Fe3PdNi12 (P4/mmm), +4.5% shear strain between [001] and [110] | BEEF-vdW | density of states within about 0.4 eV of the Fermi energy: 0.948 states/eV per atom | spin polarisation near the Fermi level: -59.21 % | largest local spin magnetic moment μ_spin: 2.856 Bohr magnetons
Co2PrB2C(101) (No. 139), terminated by half a layer of Pr, with Co beneath | r²SCAN | Δz of surface Pr (positive away from the slab center): -0.13 Å
Al2PdRh (No. 123) | r²SCAN | hyperbolic window width: 0.00 eV | mean ε2 over 800–2500 nm (interband only, no Drude term): 17
Au2NdGe2 (No. 139) | r²SCAN | stiffness coefficient c11: 155 GPa | stiffness coefficient c12: 57.8 GPa | stiffness coefficient c13: 90.2 GPa | stiffness coefficient c33: 158 GPa | stiffness coefficient c44: 44.9 GPa | stiffness coefficient c66: 22.2 GPa
Sr2AuHg3 (Imm2) | PBEsol | calculated bandgap: 0.0 eV
alpha-GeTe (R3m), Te 3d core level, reference: NiTe2, in space group 164 | r²SCAN | core-level-to-VBM binding energy difference: 572.79 eV | core-level shift: 0.17 eV | initial-state shift: -0.24 eV | screening correction to the initial-state core-level shift: 0.40 eV
RbNbO8P2 (No. 14) | r²SCAN | energy separation between the two highest valence bands: 0.00 eV
MnPdTe2 (R3m) | r2SCAN+rVV10 | D(EF) with spin-orbit interaction: 0.42 per eV per atom
In2CoSc3 (No. 123), neutral In-on-Co antisite, 24-atom cell | PBEsol+DMFT | largest long-lived d-shell local moment in the paramagnetic state: 0.718 Bohr magnetons | maximum short-time (τ = 0) d-shell moment: 1.556 Bohr magnetons
Zn2AuMg (No. 63) | r²SCAN | ε″ (interband, 0.5 eV): 78 | ε″ (interband, 0.75 eV): 61 | ε″ (interband, 1 eV): 45 | ε″ (interband, 1.25 eV): 38 | ε″ (interband, 1.5 eV): 34 | ε″ (interband, 2 eV): 18
MgCu9Sb2 (R-3m) | r²SCAN | ratio of absorption cross-section to particle volume for a small sphere suspended in water at wavelengths of 400 to 700 nm: 15 μm²/μm³ | ratio of absorption cross-section to particle volume for a small sphere suspended in water at wavelengths of 700 to 1350 nm: 2.8 μm²/μm³
C12H18MoN4O4 (No. 9) | r2SCAN+rVV10 | calculated bandgap: 3.7 eV
TiIr3(100)/PbSe(100) | r2SCAN+rVV10 | minimum atom–atom distance between film and substrate: 2.47 Å
ordered Ge0.125Si0.875 (No. 25), +3% uniaxial strain along [001], other dimensions held | Tersoff (force field) | energy difference ΔE with respect to the unstrained lattice: 7.866 meV atom⁻¹ | σ (uniaxial, tension positive): 4.082 GPa
TiMnRhGe (F-43m) | PBEsol | formation energy: -0.6 eV/atom
lead thiohypodiphosphate (No. 14) | r²SCAN | bulk modulus B: 34 GPa
Au2Ag4Pd (No. 65) | r²SCAN | formation energy: 0.0 eV/atom
W2SiP (No. 99) | r²SCAN | real permittivity ε′ at 633 nm: 14 | ε2 at 633 nm: 16
skutterudite Os4LaSb12 | HSE06, corrected for spin-orbit coupling | formation energy: -0.3 eV/atom
Nb2SbO7F (No. 65) | r²SCAN | calculated min. direct gap: 2.87 eV | calculated band gap in the presence of spin-orbit coupling: 2.16 eV
m-zirconium(IV) oxide, N-on-O substitution adjacent to an O vacancy | PBE0 | pairing energy for N_{O}^{••} + V_{O}^{••} -> (N_{O}-V_{O})^{••••} (positive = bound): -0.29 eV | pairing energy for N_{O}′ + V_{O}^{••} -> (N_{O}-V_{O})^{•} (positive = bound): 0.80 eV | pairing energy for N_{O}′ + V_{O}^{•} -> (N_{O}-V_{O})^{×} (positive = bound): 0.47 eV | pairing energy for N_{O}′ + V_{O}^{×} -> (N_{O}-V_{O})′ (positive = bound): 0.14 eV
Mo8P5 (No. 6) | r²SCAN | high-energy cut-off of the phonon spectrum: 63 meV
MgGa2TiO6 (R3) | r²SCAN | average electron effective mass: 4.50 m₀
thorium oxide selenide (No. 129) | r²SCAN | energy above hull (E_hull): 0.0 meV atom⁻¹ | cohesive energy of the solid: 6.99 eV/atom | calculated density: 9.42 g/cc | E_form (SOC): -3.223 eV/atom [experiment: density 9.61 g/cm³ (PbFCl type, directly measured density)]